## orthorhombic indium(II) sulfide
GGA-PBEsol results
unit cell volume (Z = 4): 184.6 Å³
volume per atom: 23.07 Å³

## HfZr2AlN4 in Pmm2
SevenNet-l3i5 (machine-learned potential) results
unit cell volume: 91.00 Å³
number of atoms in the cell: 8
volume per atom: 11.38 Å³

## monoclinic Cs2CeBi2S6 in C2/m, No. 12
r²SCAN+rVV10 results
unit cell volume: 709.3 Å³
number of atoms in the cell: 22

## tetragonal CoRu3Ni2Ga6 in I4mm, No. 107
PET-OMat-S (machine-learned potential) results
unit cell volume (Z = 2): 315.4 Å³

## tetragonal CdHgGeSiP4 in I-4, No. 82
LDA results
unit cell volume: 336.4 Å³
number of formula units Z: 2
volume per atom: 21.02 Å³

## triclinic C2H20CuLi2N6O22P6 in P-1, No. 2
r²SCAN+U+rVV10 results
unit cell volume (Z = 1): 571.7 Å³

## rhombohedral MgPt3Ga3 in R-3, No. 148
r²SCAN results
unit cell volume (hexagonal axes, Z = 6): 683.8 Å³

## CdHg2Zn2Te5 in R3m
HISS+SOC results
unit cell volume (hexagonal axes): 960.1 Å³
number of atoms in the cell: 30

## tetragonal Mg5Cd3S8 in P-4, No. 81
WC results
unit cell volume (16 atoms): 379.8 Å³
volume per atom: 23.74 Å³

## orthorhombic SnSi3 in Fmm2, No. 42
GFN1-xTB (tight binding) results
unit cell volume: 407.2 Å³
number of formula units Z: 4
volume per atom: 25.45 Å³

## monoclinic SnGeSeTe in Pm, No. 6
LDA results
unit cell volume: 210.6 Å³
number of atoms in the cell: 8

## Ca3Ag7Ga2 in R-3m
r²SCAN results
unit cell volume (hexagonal axes, 36 atoms): 751.7 Å³

## TiRuRhAl in F-43m
r²SCAN results
unit cell volume (16 atoms): 221.1 Å³

## tetragonal Ag2MgInSe4 in I-4, No. 82
r²SCAN+rVV10 results
unit cell volume: 427.2 Å³
number of formula units Z: 2
volume per atom: 26.70 Å³

## tetragonal Ga3AlP4 in I-42m, No. 121
GGA-PBEsol results
unit cell volume: 645.6 Å³
number of atoms in the cell: 32
volume per atom: 20.18 Å³

## tetragonal Fe2PdNi2 in P4/mbm, No. 127
MACE-MPA-0 (machine-learned potential) results
unit cell volume: 127.0 Å³
number of formula units Z: 2
volume per atom: 12.70 Å³

## hexagonal TlIn9Sn2 in P6/mmm, No. 191
r²SCAN+rVV10 results
unit cell volume (12 atoms): 318.1 Å³

## monoclinic TaNb in P2_1/m, No. 11
TPSS results
unit cell volume: 71.66 Å³
number of atoms in the cell: 4

## rhombohedral SnCdSTe in R3m, No. 160
LDA results
unit cell volume (hexagonal axes, Z = 3): 297.3 Å³

## BaPdS2 in Imma
r²SCAN results
unit cell volume (16 atoms): 359.7 Å³

## tetragonal YIr2P2 in P4/nmm, No. 129
r²SCAN+D3(BJ)-ATM results
unit cell volume: 159.1 Å³
number of atoms in the cell: 10

## monoclinic LaTaO4 in P21/c
HSE results
unit cell volume: 327.1 Å³
number of formula units Z: 4
volume per atom: 13.63 Å³

## orthorhombic La2CuGaSi in Cmcm, No. 63
r²SCAN results
unit cell volume (20 atoms): 477.2 Å³

## trigonal Zr24O7N20 in P-31m, No. 162
r²SCAN results
unit cell volume (Z = 1): 619.1 Å³

## monoclinic Hg4O2TeS in Cm, No. 8
r²SCAN results
unit cell volume (Z = 2): 359.2 Å³

## K2NiF4-type Sr2VO4
r²SCAN results
unit cell volume: 183.9 Å³
number of formula units Z: 2

## Sc4Au3Cu in P4/mmm
MACE-MPA-0 (machine-learned potential) results
unit cell volume (8 atoms): 153.3 Å³

## rock-salt lead monoselenide in Fm-3m, No. 225
PBE0 results
unit cell volume: 234.5 Å³
number of atoms in the cell: 8

## orthorhombic ErCo3Si2 in Imma, No. 74
r²SCAN results
unit cell volume (24 atoms): 314.2 Å³

## hexagonal TlBi2 in P6/mmm, No. 191
GGA-PBEsol results
unit cell volume: 91.76 Å³
number of atoms in the cell: 3

## hexagonal FeIr5 in P-62m, No. 189
r²SCAN results
unit cell volume: 83.70 Å³
number of formula units Z: 1

## Mg2Cd3Sn3O8 in C2
r²SCAN results
unit cell volume: 475.0 Å³
number of formula units Z: 2